manganese disulfide [Fmm2] / rev-vdW-DF2+SOC (remark: another spin order may be lower) / net magnetic moment: 1.01 μB per formula unit
AlFe6Y12 [Im-3] / r2SCAN / magnetic moment per formula unit: 9.01 μB
V2ScO4 [I4_1/amd] / r2SCAN+U / magnetic moment: 0.00 μB per formula unit
CoPtNaF6 [P4_2nm] / PBE+U (remark: another spin order may be lower) / magnetic moment: 2.00 μB per formula unit
K2Al2V2O9 [P-3m1] / r2SCAN+U / total magnetic moment per formula unit: 0.00 μB
Li3CuO2 [R32] / r2SCAN / magnetic moment per formula unit: 0.00 μB
FeMn2Nb3 [P4/mmm] / PBEsol / magnetic moment: 0.68 μB per formula unit
K2BeSnTe4 [I-42m] / r2SCAN / magnetic moment: 0.00 μB/formula unit
NiCo2Ti [I-4m2] / PBEsol (remark: another spin order may be lower) / magnetic moment per formula unit: 2.06 μB
Pt2MnSe6 [C2/m] / r2SCAN+rVV10 (remark: the magnetic order is undecided) / total magnetic moment: 3.00 μB per formula unit
Pb4RbCs3 [Cc] / r2SCAN / total magnetic moment: 0.00 μB/formula unit
Co4Y [I4/mmm] / r2SCAN / total spin moment: 6.62 μB per formula unit
Bi2AuNa2 [C2/m] / HSEsol / total spin moment per formula unit: 0.00 μB
spinel copper(II) gallate / r2SCAN (remark: another spin order may be lower) / net moment: 1.00 μB/formula unit
MnSb2FeO6 [C2/c] / PBE+U (remark: another spin order may be lower) / total magnetic moment per formula unit: 1.0 μB
BiRhBa8 [R-3] / r2SCAN / magnetic moment: 1.70 μB per formula unit
CoMg3O4 [Cmmm] / r2SCAN+U / net moment per formula unit: 0.00 μB
VMnO3 [P-1] / r2SCAN+U+rVV10 / total magnetic moment: 0.00 μB/formula unit
Al3InAs4 [I-42m] / HSE06 / magnetic moment: 0.00 μB/formula unit
Ti2Al7ZnCu10Se20 [I-4] / r2SCAN (remark: the magnetic order is undecided) / magnetic moment per formula unit: 1.00 μB
yttrium(III) sulfate [R-3c] / r2SCAN / total spin moment per formula unit: 0.00 μB
calcium metatantalate [Aea2] / r2SCAN / total spin moment: 0.00 μB/formula unit
La2Sr2O5 [R-3m] / r2SCAN / net magnetic moment: 0.00 μB/formula unit
Fe6LiP4 [P-6m2] / r2SCAN (remark: the magnetic order is undecided) / magnetic moment: 6.68 μB per formula unit